* trigonal TaV2Se2S4 [No. 156]: r2SCAN+rVV10 states at the Fermi level per eV per atom of its element (Ta 5d) 0.77, states at the Fermi level per eV per atom of its element (V 3d) 0.26, states at the Fermi level per eV per atom of its element (Se 4p) 0.16, states at the Fermi level per eV per atom of its element (S 3p) 0.018
* hexagonal Zr3AsP2 [No. 194]: r2SCAN states at the Fermi level per eV per atom of its element (Zr 4d) 0.76, states at the Fermi level per eV per atom of its element (As 4s) 0.008, states at the Fermi level per eV per atom of its element (As 4p) 0.13, states at the Fermi level per eV per atom of its element (P 3p) 0.14
* cubic Pd4In3Sn [No. 229]: r2SCAN states at the Fermi level per eV per atom of its element (Pd 4d) 0.17, states at the Fermi level per eV per atom of its element (In 5s) 0.081, states at the Fermi level per eV per atom of its element (In 5p) 0.24, states at the Fermi level per eV per atom of its element (Sn 5s) 0.075, states at the Fermi level per eV per atom of its element (Sn 5p) 0.31
* La6AuAl2 [P-62m]: r2SCAN states at the Fermi level per eV per atom of its element (La 5d) 1.16, states at the Fermi level per eV per atom of its element (La 4f) 0.14, states at the Fermi level per eV per atom of its element (Au 5d) 0.060, states at the Fermi level per eV per atom of its element (Al 3p) 0.80